Simulation summary

a-SnO2–ZrO2–MgO–Ga2O3 (39.6 mol% SnO2, 28.6 mol% ZrO2, 22 mol% MgO, 9.9 mol% Ga2O3)
functional: r2SCAN+rVV10
remark: a learned potential made the glass
amorphous limit of thermal conductivity (Cahill–Pohl) at 300 K: 1.0 W/mK
high-temperature amorphous limit of thermal conductivity (Cahill–Pohl): 1.2 W/mK
speed of sound (longitudinal): 5.62 km s⁻¹
transverse sound velocity: 2.92 km s⁻¹

amorphous Ti62Bi17Te21 oxide
functional: r2SCAN+rVV10
remark: a learned potential made the glass
amorphous limit of thermal conductivity (Cahill–Pohl) at 300 K: 0.82 W/mK
high-temperature amorphous limit of thermal conductivity (Cahill–Pohl): 0.89 W/mK
speed of sound (longitudinal): 4.31 km s⁻¹
transverse sound velocity: 2.33 km s⁻¹

a-Ge35Sb8Se57 (at.%)
functional: r2SCAN+rVV10
remark: a learned potential made the glass; its conductivities tend to be high
amorphous limit of thermal conductivity (Cahill–Pohl) at 300 K: 0.29 W/mK
high-temperature amorphous limit of thermal conductivity (Cahill–Pohl): 0.30 W/mK
speed of sound (longitudinal): 2.40 km s⁻¹
transverse sound velocity: 1.30 km s⁻¹

a-Hf0.54Si0.39Al0.07O0.79N0.79
functional: r2SCAN+rVV10
remark: a learned potential made the glass
amorphous limit of thermal conductivity (Cahill–Pohl) at 300 K: 1.0 W/mK
high-temperature amorphous limit of thermal conductivity (Cahill–Pohl): 1.2 W/mK
speed of sound (longitudinal): 5.32 km s⁻¹
transverse sound velocity: 2.87 km s⁻¹